## Ce<sub>2</sub>CoNi<sub>2</sub> (C2/m, No. 12)
DFT-r2SCAN results
site moments (Ce): -0.23 μB
site moments (Co): 0.59 μB
site moments (Ni): 0.14 μB

## Cr2Ni9Ge (P4/mmm)
DFT-r2SCAN results
site moments (Cr): 2.50 μB